When SiTe₃Y₄ in P2/c, monoclinic is calculated with r²SCAN+rVV10, the mean Bader basin volume (Y) is 16.9 Å³, the mean Bader basin volume (Si) is 35.7 Å³ and the mean Bader basin volume (Te) is 40.7 Å³.

When Mg₂Ru₅Si₂Sn in P4/mbm, tetragonal is calculated with r²SCAN, the mean Bader basin volume (Mg) is 5.8 Å³, the mean Bader basin volume (Ru) is 20.8 Å³, the mean Bader basin volume (Sn) is 16.0 Å³ and the mean Bader basin volume (Si) is 10.6 Å³.

We ran r²SCAN on AlNb₂Pd in P4/mmm, tetragonal and found that its mean Bader basin volume (Nb) is 15.9 Å³, its mean Bader basin volume (Pd) is 21.8 Å³ and its mean Bader basin volume (Al) is 11.6 Å³.

We ran r²SCAN on La₂NiS₅Zr in Cmc2₁, orthorhombic and found that its mean Bader basin volume (La) is 20.1 Å³, its mean Bader basin volume (Ni) is 12.5 Å³, its mean Bader basin volume (Zr) is 13.1 Å³ and its mean Bader basin volume (S) is 24.3 Å³.

When H₄N₁₂P₆Sr in Fmm2, orthorhombic is calculated with r²SCAN, the mean Bader basin volume (Sr) is 17.7 Å³, the mean Bader basin volume (P) is 3.4 Å³, the mean Bader basin volume (N) is 16.4 Å³ and the mean Bader basin volume (H) is 3.1 Å³.

We ran r²SCAN+rVV10 on LuPo₂Rb in R-3m, rhombohedral and found that its mean Bader basin volume (Rb) is 30.1 Å³, its mean Bader basin volume (Lu) is 17.0 Å³ and its mean Bader basin volume (Po) is 52.4 Å³.

We ran r²SCAN+rVV10 on RbSeTl in P2₁/m, monoclinic and found that its mean Bader basin volume (Rb) is 29.7 Å³, its mean Bader basin volume (Tl) is 38.1 Å³ and its mean Bader basin volume (Se) is 40.9 Å³.

When CSbSc₃ in Pm-3m, cubic is calculated with r²SCAN, the mean Bader basin volume (Sc) is 11.7 Å³, the mean Bader basin volume (C) is 17.6 Å³ and the mean Bader basin volume (Sb) is 39.4 Å³.

When Ni5ZnGa4 in P4/mmm is calculated with r²SCAN, the mean Bader basin volume (Ni) is 12.0 Å³, the mean Bader basin volume (Zn) is 11.4 Å³ and the mean Bader basin volume (Ga) is 11.7 Å³.

We ran r²SCAN on NaLiReCl6 in P-31c and found that its mean Bader basin volume (Na) is 9.7 Å³, its mean Bader basin volume (Li) is 3.6 Å³, its mean Bader basin volume (Re) is 13.4 Å³ and its mean Bader basin volume (Cl) is 30.6 Å³.

When CuSrZn in C2/m, monoclinic is calculated with r²SCAN, the mean Bader basin volume (Sr) is 21.0 Å³, the mean Bader basin volume (Cu) is 22.3 Å³ and the mean Bader basin volume (Zn) is 24.6 Å³.

When IrLi₆O₆ in R-3, rhombohedral is calculated with r²SCAN, the mean Bader basin volume (Li) is 3.1 Å³, the mean Bader basin volume (Ir) is 10.5 Å³ and the mean Bader basin volume (O) is 15.2 Å³.

We ran r²SCAN+U on Br₅ClCs₂Np in I4mm, tetragonal and found that its mean Bader basin volume (Cs) is 40.7 Å³, its mean Bader basin volume (Np) is 19.1 Å³, its mean Bader basin volume (Br) is 41.1 Å³ and its mean Bader basin volume (Cl) is 36.4 Å³.

We ran r²SCAN on Pd₂Ti₂Zn₃ in C2/m, monoclinic and found that its mean Bader basin volume (Ti) is 10.5 Å³, its mean Bader basin volume (Pd) is 20.8 Å³ and its mean Bader basin volume (Zn) is 14.6 Å³.

When K₃S₆TbY₂ in C2/m, monoclinic is calculated with r²SCAN+rVV10, the mean Bader basin volume (K) is 20.6 Å³, the mean Bader basin volume (Tb) is 16.2 Å³, the mean Bader basin volume (Y) is 14.5 Å³ and the mean Bader basin volume (S) is 33.2 Å³.

When Ca2PtAu2 in C2/m is calculated with r²SCAN, the mean Bader basin volume (Ca) is 13.9 Å³, the mean Bader basin volume (Pt) is 27.1 Å³ and the mean Bader basin volume (Au) is 29.9 Å³.

We ran r²SCAN+rVV10 on AgLa₃O in Pnma, orthorhombic and found that its mean Bader basin volume (La) is 26.6 Å³, its mean Bader basin volume (Ag) is 33.8 Å³ and its mean Bader basin volume (O) is 13.4 Å³.

We ran r²SCAN+U on MgFe2AsO4 in C2/c and found that its mean Bader basin volume (Mg) is 5.1 Å³, its mean Bader basin volume (Fe) is 9.9 Å³, its mean Bader basin volume (As) is 14.6 Å³ and its mean Bader basin volume (O) is 12.6 Å³.

When Bi₃Cl₂KO₄ in Amm2, orthorhombic is calculated with r²SCAN, the mean Bader basin volume (K) is 17.8 Å³, the mean Bader basin volume (Bi) is 20.7 Å³, the mean Bader basin volume (O) is 13.9 Å³ and the mean Bader basin volume (Cl) is 30.6 Å³.

When Mo₂Ni₃Si in Amm2, orthorhombic is calculated with r²SCAN, the mean Bader basin volume (Mo) is 14.0 Å³, the mean Bader basin volume (Ni) is 11.1 Å³ and the mean Bader basin volume (Si) is 10.9 Å³.

When omega-phase niobium metal is calculated with r²SCAN, the mean Bader basin volume (Nb) is 18.4 Å³.

We ran r²SCAN on Ag₄Au₅Pd in P-1, triclinic and found that its mean Bader basin volume (Pd) is 16.4 Å³, its mean Bader basin volume (Ag) is 15.8 Å³ and its mean Bader basin volume (Au) is 18.3 Å³.

When CaCo₄P₄Y in P4/mmm, tetragonal is calculated with r²SCAN, the mean Bader basin volume (Ca) is 11.8 Å³, the mean Bader basin volume (Y) is 13.7 Å³, the mean Bader basin volume (Co) is 11.5 Å³ and the mean Bader basin volume (P) is 16.7 Å³.

We ran r²SCAN on PtCu3Au in C2/c and found that its mean Bader basin volume (Pt) is 17.8 Å³, its mean Bader basin volume (Cu) is 10.8 Å³ and its mean Bader basin volume (Au) is 17.4 Å³.

When HfN₄Sc₄ in R-3m, rhombohedral is calculated with r²SCAN, the mean Bader basin volume (Sc) is 11.0 Å³, the mean Bader basin volume (Hf) is 10.8 Å³ and the mean Bader basin volume (N) is 13.8 Å³.

When MoPt₂ in Cmcm, orthorhombic is calculated with r²SCAN, the mean Bader basin volume (Mo) is 12.6 Å³ and the mean Bader basin volume (Pt) is 16.4 Å³.

When C₈H₂Ni₂O₆ in R3m, rhombohedral is calculated with r²SCAN+rVV10, the mean Bader basin volume (Ni) is 10.9 Å³, the mean Bader basin volume (H) is 6.2 Å³, the mean Bader basin volume (C) is 9.0 Å³ and the mean Bader basin volume (O) is 14.3 Å³.

We ran r²SCAN on AtLi₁₀N₃ in P-6m2, hexagonal and found that its mean Bader basin volume (Li) is 3.7 Å³, its mean Bader basin volume (N) is 33.2 Å³ and its mean Bader basin volume (At) is 53.2 Å³.

When Ag₇In₂Mg₂ in Imm2, orthorhombic is calculated with r²SCAN, the mean Bader basin volume (Mg) is 6.3 Å³, the mean Bader basin volume (Ag) is 21.9 Å³ and the mean Bader basin volume (In) is 22.0 Å³.

When Ca₂InSn₃ in Cmmm, orthorhombic is calculated with r²SCAN, the mean Bader basin volume (Ca) is 14.7 Å³, the mean Bader basin volume (In) is 27.8 Å³ and the mean Bader basin volume (Sn) is 34.8 Å³.

We ran r²SCAN on B₂Bi₂₄O₃₉ in P1, triclinic and found that its mean Bader basin volume (Bi) is 20.3 Å³, its mean Bader basin volume (B) is 1.3 Å³ and its mean Bader basin volume (O) is 14.2 Å³.

When AgBaGe₂ in Cmcm, orthorhombic is calculated with r²SCAN, the mean Bader basin volume (Ba) is 27.0 Å³, the mean Bader basin volume (Ag) is 22.2 Å³ and the mean Bader basin volume (Ge) is 25.5 Å³.